First-principles data

Within r2SCAN with HSE06 band edges, the N self-interstitial (N_i) in YSc2N3 [#164] (remark: further charges may be stable) is found to have a transition level below conduction band (+3/+2) of 0.79 eV, a transition level above valence band (+2/+1) of 0.37 eV and a transition level above valence band (+1/0) of 0.75 eV.